{"compound": "tetragonal LuLiF4", "method": "r²SCAN0", "unit cell volume (24 atoms) [Å³]": 271.4, "volume per atom [Å³]": 11.31}
{"compound": "triclinic K6B2Sb3As", "space_group": "P1", "method": "r2SCAN", "unit cell volume (12 atoms) [Å³]": 426.7}
{"compound": "In5Ga2As3Sb4", "space_group": "R3m", "method": "r2SCAN", "unit cell volume (hexagonal axes, 42 atoms) [Å³]": 1284}
{"compound": "Ni3CdB2", "space_group": "P6222", "method": "r2SCAN", "unit cell volume (Z = 3) [Å³]": 182.7}
{"compound": "orthorhombic TiHf3O8", "space_group": "C222", "method": "PBE", "unit cell volume [Å³]": 324.9, "number of formula units Z": 2, "volume per atom [Å³]": 13.54}
{"compound": "trigonal Ru3Ba6O14", "space_group": "P3", "method": "r2SCAN", "unit cell volume [Å³]": 412.8, "number of formula units Z": 1, "volume per atom [Å³]": 17.95}
{"compound": "orthorhombic GdRbCs4Se4", "space_group": "Pmmn", "method": "PBE", "unit cell volume [Å³]": 1004, "number of formula units Z": 2, "volume per atom [Å³]": 50.18}
{"compound": "Mn2Sc2S5", "space_group": "I-4", "method": "r²SCAN+rVV10", "unit cell volume [Å³]": 3010, "number of atoms in the cell": 144, "volume per atom [Å³]": 20.90}
{"compound": "orthorhombic SnAlCuSe4", "space_group": "Imma", "method": "PET-OMat-S (machine-learned potential)", "unit cell volume (Z = 4) [Å³]": 641.4, "volume per atom [Å³]": 22.91}
{"compound": "tetragonal Na3AsSe4", "space_group": "P-42_1c", "method": "PBE", "unit cell volume [Å³]": 413.2, "number of atoms in the cell": 16}
{"compound": "tetragonal AlIr2CaSi", "space_group": "P4/nmm", "method": "r2SCAN", "unit cell volume (10 atoms) [Å³]": 172.0}
{"compound": "rhombohedral PbBaBr", "space_group": "R-3m", "method": "SevenNet-l3i5 (machine-learned potential)", "unit cell volume (hexagonal axes) [Å³]": 715.1, "number of atoms in the cell": 18}